r²SCAN gives niobium indium carbide MAX phase (Nb2InC) an isochoric heat capacity C$_{V}$ at T = 50 K of 19.2 J/(mol K), an isochoric heat capacity C$_{V}$ at T = 100 K of 47.6 J/(mol K), an isochoric heat capacity C$_{V}$ at T = 200 K of 72.4 J/(mol K), an isochoric heat capacity C$_{V}$ at T = 298 K of 83.6 J/(mol K), an isochoric heat capacity C$_{V}$ at T = 600 K of 94.8 J/(mol K) and an isochoric heat capacity C$_{V}$ at T = 1000 K of 98.0 J/(mol K). PBEsol+DMFT predicts that HfMoW2Si4 (Pmmm) has a Sommerfeld coefficient γ of 11.320 mJ/(mol K²). PBEsol gives SrPb$_{3}$S$_{4}$ (No. 221) an average linear CTE at 300 K of 20.04 ppm/K, an average Grüneisen parameter at 300 K of 2.310, an isobaric heat capacity C$_{p}$ at T = 300 K of 200.32 J/(mol K) and an entropy at 298.15 K of 338.96 J/(mol K). r2SCAN+rVV10 gives MnVSe4 (C2/m) a ΔE$_{hull}$ of 6 meV per atom, a cohesive energy (E$_{coh}$) of 3.97 eV atom⁻¹, a density of states at the Fermi level of 0.31 per eV per atom, a bare linear specific-heat coefficient γ$_{b}$ of 4.44 mJ/(mol K²) and a mass density of 5.64 g/cm³. r²SCAN gives V$_{3}$W (No. 225) a ΔE$_{hull}$ of 1 meV per atom, a cohesive energy (E$_{coh}$) of 5.54 eV atom⁻¹, a density of states at the Fermi level of 1.20 per eV per atom, a bare linear specific-heat coefficient γ$_{b}$ of 11.32 mJ/(mol K²), a mass density of 9.98 g/cm³ and an E$_{form}$ (SOC) of -0.039 eV atom⁻¹. r²SCAN predicts that VFePt$_{2}$ (No. 123) has a ΔE$_{hull}$ of 11 meV per atom, a cohesive energy (E$_{coh}$) of 5.71 eV atom⁻¹, a density of states at the Fermi level of 0.41 per eV per atom, a bare linear specific-heat coefficient γ$_{b}$ of 3.88 mJ/(mol K²), a mass density of 14.6 g/cm³ and an E$_{form}$ (SOC) of -0.527 eV atom⁻¹. r²SCAN gives Ag2Au3In (Pmmn) a ΔE$_{hull}$ of 48 meV per atom, a cohesive energy (E$_{coh}$) of 3.17 eV atom⁻¹, a density of states at the Fermi level of 0.28 per eV per atom, a bare linear specific-heat coefficient γ$_{b}$ of 3.96 mJ/(mol K²), a mass density of 14.16 g/cm³ and an E$_{form}$ (SOC) of -0.098 eV atom⁻¹. r²SCAN predicts that La$_{2}$Y$_{7}$ (No. 162) has a cohesive energy (E$_{coh}$) of 4.03 eV atom⁻¹, a density of states at the Fermi level of 1.06 per eV per atom, a bare linear specific-heat coefficient γ$_{b}$ of 22.50 mJ/(mol K²) and a mass density of 4.80 g/cm³.